Calculated properties

## TiSnO4 in I41md
r²SCAN results
remark: signs depend on the cell's orientation
SHG tensor component d$_{33}$: 3.53 pm/V
SHG tensor component d$_{31}$: -0.54 pm/V

## InNbTe$_2$O$_8$ in Pca2$_1$
r²SCAN results
remark: signs depend on the cell's orientation
SHG tensor component d$_{33}$: 4.57 pm/V
SHG tensor component d$_{32}$: 3.16 pm/V
SHG tensor component d$_{31}$: 2.88 pm/V

## NbCa$_7$Si$_4$O$_{17}$F in Pc
r²SCAN results
remark: signs depend on the cell's orientation
SHG tensor component d$_{11}$: 0.16 pm/V
SHG tensor component d$_{13}$: 0.15 pm/V
SHG tensor component d$_{32}$: -0.15 pm/V
SHG tensor component d$_{33}$: -0.12 pm/V
SHG tensor component d$_{12}$: 0.11 pm/V
SHG tensor component d$_{31}$: 0.07 pm/V

## ordered ZnSe$_{0.875}$S$_{0.125}$ in F-43m
r²SCAN results
remark: signs depend on the cell's orientation
SHG tensor component d$_{14}$: -20.9 pm/V

## ordered Mg$_{0.5}$Cd$_{0.5}$Te in Cm
r²SCAN results
remark: signs depend on the cell's orientation
SHG tensor component d$_{11}$: -30.3 pm/V
SHG tensor component d$_{32}$: 26.1 pm/V
SHG tensor component d$_{13}$: 17.2 pm/V
SHG tensor component d$_{12}$: 13.2 pm/V
SHG tensor component d$_{33}$: -12.8 pm/V
SHG tensor component d$_{31}$: -11.5 pm/V

## MoW$_2$Se$_2$S$_4$ in P-6m2
r²SCAN results
remark: signs depend on the cell's orientation
SHG tensor component d$_{22}$: -20.4 pm/V

## InBi$_3$Se$_6$ in R3m
r²SCAN results
remark: signs depend on the cell's orientation
SHG tensor component d$_{33}$: 17.4 pm/V
SHG tensor component d$_{31}$: 10.5 pm/V
SHG tensor component d$_{22}$: -6.91 pm/V

## Mo$_3$Ag$_2$Te$_3$O$_{16}$ in C2
r²SCAN results
remark: signs depend on the cell's orientation
SHG tensor component d$_{22}$: 5.29 pm/V
SHG tensor component d$_{16}$: 4.70 pm/V
SHG tensor component d$_{14}$: 2.90 pm/V
SHG tensor component d$_{23}$: 1.23 pm/V

## RbCdN$_3$O$_6$ in R3
r²SCAN results
remark: signs depend on the cell's orientation
SHG tensor component d$_{33}$: -7.29 pm/V
SHG tensor component d$_{31}$: -2.60 pm/V
SHG tensor component d$_{22}$: -0.31 pm/V
SHG tensor component d$_{11}$: 0.28 pm/V

## lutetium metaphosphate in Cc
r²SCAN results
remark: signs depend on the cell's orientation
SHG tensor component d$_{32}$: 0.65 pm/V
SHG tensor component d$_{11}$: 0.33 pm/V
SHG tensor component d$_{33}$: -0.24 pm/V
SHG tensor component d$_{13}$: -0.16 pm/V
SHG tensor component d$_{31}$: -0.11 pm/V
SHG tensor component d$_{12}$: -0.05 pm/V

## Mo$_2$CuBiO$_8$ in P1
r²SCAN results
remark: signs depend on the cell's orientation
SHG tensor component d$_{14}$: 5.81 pm/V
SHG tensor component d$_{13}$: 5.11 pm/V
SHG tensor component d$_{23}$: -3.99 pm/V
SHG tensor component d$_{33}$: -0.80 pm/V

## AgCu2PS4 in I-42m
r²SCAN results
remark: signs depend on the cell's orientation
SHG tensor component d$_{14}$: -25.5 pm/V